First-principles data

We ran HSEsol on 6R-TaSe2 (R3m) (+1% biaxial strain in the (0001) plane, other dimensions held) and found that its density of states within about 0.2 eV of the Fermi energy is 0.496 states/eV per atom.
When In₂Pd (I4/mcm) (+1.6% biaxial (100) strain at constant perpendicular cell length) is calculated with GGA-PBEsol (remark: doubtful), the density of states within about 0.2 eV of the Fermi energy is 0.379 states/eV per atom.
When LaPt4Ag (P-6m2) is calculated with GGA-PBEsol, the density of states within about 0.2 eV of the Fermi energy is 0.708 states/eV per atom, the G_Hill is 69.58 GPa, the Young's modulus (Voigt–Reuss–Hill average) is 184.9 GPa, the elastic constant C11 is 276.9 GPa, the elastic constant C12 is 134.9 GPa and the elastic constant C13 is 122.9 GPa.
When Mo₃Ti₄ (Cm) (15 GPa) is calculated with r2SCAN+D3(BJ), the density of states within about 0.2 eV of the Fermi energy is 1.033 states/eV per atom.
When Pd₇V (I4/mmm) is calculated with optB88-vdW, the density of states within about 0.2 eV of the Fermi energy is 1.013 states/eV per atom.
When NiPdLaGe₂ (P4/nmm) is calculated with HSE, the density of states within about 0.2 eV of the Fermi energy is 0.382 states/eV per atom.
We ran BLYP on CaIr2Sn7 (I4/mmm) and found that its density of states within about 0.2 eV of the Fermi energy is 0.466 states/eV per atom.
We ran rev-vdW-DF2 on TiHf₂Se₃Te₃ (P3m1) (2 GPa) and found that its density of states within about 0.2 eV of the Fermi energy is 0.299 states/eV per atom.